formula; symmetry; functional; unit cell volume (Z = 1) [Å³]
triclinic Zr7N4O8; P-1; PBEsol; 230.2